According to Stillinger-Weber (force field), ZnSe (zinc selenide) (space group No. 180) has a conventional cell volume of 130.0 Å³ and a number of formula units Z of 3.

At the DFT-r2SCAN level, HgLi2SiTe4 (space group No. 121) shows a volume of the conventional unit cell of 489.6 Å³ and a number of atoms in the cell of 16.